cubic CaF2(111) grown on tetragonal Mo2N(101) was studied in r2SCAN+rVV10 (remark: an idealized interface; this method failed its lab check), where its inverse interfacial capacitance density at fixed ionic positions equals 0.7 m²/F and its excess equivalent oxide thickness Δt_eq at fixed ionic positions equals 0.3 Å.